DFT results

r2SCAN+U run on FeNbF6 [P-1] finished: ratio of bulk modulus to shear modulus = 0.92, longitudinal sound velocity vL = 3.15 km s⁻¹, shear sound velocity = 2.10 km s⁻¹, average speed of sound = 2.29 km s⁻¹, Debye temperature = 282 K, κ_min = 0.69 W/(m K)
r2SCAN run on Mn2Ni4Zn2C [I4/mmm, No. 139] (remark: metallic, and in good metals electrons carry most of the heat) finished: ratio of bulk modulus to shear modulus = 1.94, longitudinal sound velocity vL = 5.92 km s⁻¹, shear sound velocity = 3.27 km s⁻¹, average speed of sound = 3.64 km s⁻¹, Debye temperature = 483 K, κ_min = 1.4 W/(m K)
r2SCAN run on Ba2MgB2S6 [C2/m, No. 12] finished: ratio of bulk modulus to shear modulus = 2.38, longitudinal sound velocity vL = 4.51 km s⁻¹, shear sound velocity = 2.34 km s⁻¹, average speed of sound = 2.62 km s⁻¹, Debye temperature = 276 K, κ_min = 0.64 W/(m K)
r2SCAN+rVV10 run on BaAs2P [C2/m, No. 12] finished: ratio of bulk modulus to shear modulus = 1.80, longitudinal sound velocity vL = 3.95 km s⁻¹, shear sound velocity = 2.23 km s⁻¹, average speed of sound = 2.48 km s⁻¹, Debye temperature = 247 K, κ_min = 0.52 W/(m K)
r2SCAN+U run on Ti2VO5 [Cmcm] finished: ratio of bulk modulus to shear modulus = 2.57, longitudinal sound velocity vL = 8.45 km s⁻¹, shear sound velocity = 4.28 km s⁻¹, average speed of sound = 4.79 km s⁻¹, Debye temperature = 631 K, κ_min = 1.8 W/(m K)
r2SCAN+rVV10 run on C14H11CdClN4S [P-1, No. 2] finished: ratio of bulk modulus to shear modulus = 3.80, longitudinal sound velocity vL = 3.15 km s⁻¹, shear sound velocity = 1.39 km s⁻¹, average speed of sound = 1.57 km s⁻¹, Debye temperature = 209 K, κ_min = 0.66 W/(m K)
r2SCAN run on SrYPd2P2 [P-3m1, No. 164] (remark: metallic, and in good metals electrons carry most of the heat) finished: ratio of bulk modulus to shear modulus = 2.20, longitudinal sound velocity vL = 5.06 km s⁻¹, shear sound velocity = 2.70 km s⁻¹, average speed of sound = 3.01 km s⁻¹, Debye temperature = 328 K, κ_min = 0.78 W/(m K)
r2SCAN+rVV10 run on C12H14CaN8 [P21/c] finished: ratio of bulk modulus to shear modulus = 2.57, longitudinal sound velocity vL = 4.18 km s⁻¹, shear sound velocity = 2.12 km s⁻¹, average speed of sound = 2.37 km s⁻¹, Debye temperature = 327 K, κ_min = 1.0 W/(m K)
r2SCAN+U run on AgMo2O2(PO4)(P2O7) [P2_1/c, No. 14] finished: ratio of bulk modulus to shear modulus = 1.86, longitudinal sound velocity vL = 5.21 km s⁻¹, shear sound velocity = 2.91 km s⁻¹, average speed of sound = 3.24 km s⁻¹, Debye temperature = 408 K, κ_min = 1.1 W/(m K)
r2SCAN run on La2PdAl [P4/mmm, No. 123] (remark: metallic, and in good metals electrons carry most of the heat) finished: ratio of bulk modulus to shear modulus = 3.03, longitudinal sound velocity vL = 3.66 km s⁻¹, shear sound velocity = 1.75 km s⁻¹, average speed of sound = 1.97 km s⁻¹, Debye temperature = 198 K, κ_min = 0.45 W/(m K)
r2SCAN run on ScGaSn [Cmcm] (remark: metallic, and in good metals electrons carry most of the heat) finished: ratio of bulk modulus to shear modulus = 1.61, longitudinal sound velocity vL = 4.64 km s⁻¹, shear sound velocity = 2.70 km s⁻¹, average speed of sound = 3.00 km s⁻¹, Debye temperature = 324 K, κ_min = 0.74 W/(m K)
r2SCAN run on Hf3Ru4Al [R-3m, No. 166] (remark: metallic, and in good metals electrons carry most of the heat) finished: ratio of bulk modulus to shear modulus = 2.06, longitudinal sound velocity vL = 5.28 km s⁻¹, shear sound velocity = 2.87 km s⁻¹, average speed of sound = 3.20 km s⁻¹, Debye temperature = 378 K, κ_min = 0.97 W/(m K)
r2SCAN run on Cr2Pt9Ga [P4/mmm] (remark: metallic, and in good metals electrons carry most of the heat) finished: ratio of bulk modulus to shear modulus = 2.80, longitudinal sound velocity vL = 4.42 km s⁻¹, shear sound velocity = 2.17 km s⁻¹, average speed of sound = 2.44 km s⁻¹, Debye temperature = 296 K, κ_min = 0.81 W/(m K)
r2SCAN+rVV10 run on Sr2ZnBiAs [P2_1/m, No. 11] finished: ratio of bulk modulus to shear modulus = 1.83, longitudinal sound velocity vL = 3.26 km s⁻¹, shear sound velocity = 1.83 km s⁻¹, average speed of sound = 2.04 km s⁻¹, Debye temperature = 192 K, κ_min = 0.39 W/(m K)
r2SCAN run on SrZn(SO4)2 [R-3] finished: ratio of bulk modulus to shear modulus = 1.77, longitudinal sound velocity vL = 5.40 km s⁻¹, shear sound velocity = 3.07 km s⁻¹, average speed of sound = 3.41 km s⁻¹, Debye temperature = 447 K, κ_min = 1.2 W/(m K)
r2SCAN+U run on Na2CrF4 [P21/c] finished: ratio of bulk modulus to shear modulus = 2.15, longitudinal sound velocity vL = 5.02 km s⁻¹, shear sound velocity = 2.69 km s⁻¹, average speed of sound = 3.00 km s⁻¹, Debye temperature = 384 K, κ_min = 1.1 W/(m K)
r2SCAN run on V3Pd7 [C2/m, No. 12] (remark: metallic, and in good metals electrons carry most of the heat) finished: ratio of bulk modulus to shear modulus = 2.25, longitudinal sound velocity vL = 5.23 km s⁻¹, shear sound velocity = 2.76 km s⁻¹, average speed of sound = 3.09 km s⁻¹, Debye temperature = 376 K, κ_min = 1.0 W/(m K)
r2SCAN run on Gd3CoAl3Ge2 [P-62m, No. 189] (remark: metallic, and in good metals electrons carry most of the heat) finished: ratio of bulk modulus to shear modulus = 1.30, longitudinal sound velocity vL = 5.08 km s⁻¹, shear sound velocity = 3.13 km s⁻¹, average speed of sound = 3.45 km s⁻¹, Debye temperature = 381 K, κ_min = 0.87 W/(m K)
r2SCAN run on LaRh6Sn4 [P-6m2, No. 187] (remark: metallic, and in good metals electrons carry most of the heat) finished: ratio of bulk modulus to shear modulus = 2.97, longitudinal sound velocity vL = 4.76 km s⁻¹, shear sound velocity = 2.29 km s⁻¹, average speed of sound = 2.58 km s⁻¹, Debye temperature = 291 K, κ_min = 0.74 W/(m K)
r2SCAN+rVV10 run on MnSbS2Br [C2/m, No. 12] finished: ratio of bulk modulus to shear modulus = 1.56, longitudinal sound velocity vL = 4.09 km s⁻¹, shear sound velocity = 2.40 km s⁻¹, average speed of sound = 2.66 km s⁻¹, Debye temperature = 279 K, κ_min = 0.61 W/(m K)
r2SCAN+rVV10 run on Ba3Sn2P4 [P21/c] finished: ratio of bulk modulus to shear modulus = 1.70, longitudinal sound velocity vL = 4.08 km s⁻¹, shear sound velocity = 2.34 km s⁻¹, average speed of sound = 2.60 km s⁻¹, Debye temperature = 247 K, κ_min = 0.50 W/(m K)
r2SCAN+rVV10 run on Ba3Bi [P2_1/m, No. 11] (remark: metallic, and in good metals electrons carry most of the heat) finished: ratio of bulk modulus to shear modulus = 1.67, longitudinal sound velocity vL = 2.31 km s⁻¹, shear sound velocity = 1.33 km s⁻¹, average speed of sound = 1.48 km s⁻¹, Debye temperature = 118 K, κ_min = 0.20 W/(m K)
r2SCAN run on Y4Cu2S [C2/m] (remark: metallic, and in good metals electrons carry most of the heat) finished: ratio of bulk modulus to shear modulus = 2.34, longitudinal sound velocity vL = 4.59 km s⁻¹, shear sound velocity = 2.39 km s⁻¹, average speed of sound = 2.68 km s⁻¹, Debye temperature = 277 K, κ_min = 0.63 W/(m K)
r2SCAN run on YHfCu2Ga2 [P-6m2, No. 187] (remark: metallic, and in good metals electrons carry most of the heat) finished: ratio of bulk modulus to shear modulus = 1.61, longitudinal sound velocity vL = 4.84 km s⁻¹, shear sound velocity = 2.82 km s⁻¹, average speed of sound = 3.13 km s⁻¹, Debye temperature = 358 K, κ_min = 0.86 W/(m K)